Calculated properties

CaYMgZn in P4mm; DFT-r2SCAN; quadrupole asymmetry parameter for zinc 0.00
δ′-strontium metasilicate, native oxygen interstitial (O_i); r²SCAN with HSE06 band edges (remark: further charges may be stable); no. of unpaired e⁻ (charge 0) 0.00; no. of unpaired e⁻ (charge -1) 1; no. of unpaired e⁻ (charge -2) 0.00
Si2Te in Cmcm; HSE06 + spin-orbit coupling; thermoelectric power of the undoped crystal parallel to the a axis at room temperature -37 μV/K; thermoelectric power of the undoped crystal parallel to the a axis at 600 K -33 μV/K; thermoelectric power of the undoped crystal parallel to the a axis at 900 K -28 μV/K; thermoelectric power of the undoped crystal parallel to the b axis at room temperature 248 μV/K; thermoelectric power of the undoped crystal parallel to the b axis at 600 K 224 μV/K; thermoelectric power of the undoped crystal parallel to the b axis at 900 K 186 μV/K
filled skutterudite Os4CeAs12; DFT-r2SCAN; electric field gradient V_zz at Ce 0.00 ×10²¹ V/m²; electric field gradient V_zz at As -14.8 ×10²¹ V/m²; quadrupole asymmetry parameter for arsenic 0.44; magnitude of the As quadrupole coupling constant 111 MHz; highest As NQR frequency 57.4 MHz